Simulation summary

VRuNi<sub>2</sub> [P4/mmm] was studied in r²SCAN, where its unit cell volume (Z = 1) equals 46.92 Å³.
Within PET-OMat-S (machine-learned potential), IrCoGeSi [P2<sub>1</sub>] is found to have a unit-cell volume (Z = 2) of 106.7 Å³.
Cs<sub>4</sub>Mn<sub>3</sub>Br<sub>12</sub> [Im-3m] was studied in r²SCAN+U, where its unit-cell volume (38 atoms) equals 1270 Å³.
HfTaN<sub>3</sub> [Pba2] was studied in r²SCAN, where its volume of the conventional unit cell equals 969.6 Å³, its number of formula units Z equals 16 and its volume per atom equals 12.12 Å³.
Ge<sub>2</sub>BiSbSe<sub>5</sub> [Cm] was studied in r²SCAN, where its cell volume V (18 atoms) equals 496.2 Å³.
La<sub>2</sub>Ni<sub>2</sub>AlSi [P4mm] was studied in r²SCAN, where its unit-cell volume equals 126.1 Å³ and its number of formula units Z equals 1.
Within r²SCAN+rVV10, CaHI [P4/nmm] is found to have a unit cell volume (Z = 2) of 140.5 Å³ and a volume per atom of 23.42 Å³.
Within PBEsol, Al<sub>2</sub>ZrO<sub>5</sub> [Cmcm] is found to have a unit cell volume (32 atoms) of 356.0 Å³.